Compound, Symmetry, System, Theory, Remark, Magnetic moment [μB/atom]
Rh2CuSb, Fm-3m, -, r²SCAN, -, 0.05
In2PbMnCl6, R-3, -, PBEsol+SOC, -, 0.50
CaLa4Fe, P21/m, -, r²SCAN, -, 0.00
VCrAl, C2/m, -, r²SCAN, -, 0.00
Ba2Rh5B4, Fmmm, -, r²SCAN, -, 0.00
KPu2Cl6, P-31m, -, r2SCAN+U, -, 1.22
Ce3PuO4Cl4, P4mm, -, r2SCAN+U, -, 0.67
VCo, Pm-3m, on the lattice of VRu, r2SCAN+SOC, -, 1.00
Ce2HfNbN5, Cmc21, -, r²SCAN, -, 0.00
TlTcH2Br8, C2/m, -, r2SCAN+rVV10, -, 0.00
CsHo2Te3, R3m, -, GGA-PBEsol, 4f moments left out, 0.00
FeRuIr2, I4/mmm, -, r²SCAN, -, 0.00
CoNiIr4, P4/mmm, -, GGA-PBEsol, -, 0.20
CrPt5, Pm, -, HSE06, doubtful: this method may have relaxed the cell to another structure than the given one, 0.00
Ce2Fe17H3, R-3m, -, r²SCAN, -, 1.83
SrLaIr4, F-43m, -, r²SCAN, -, 0.04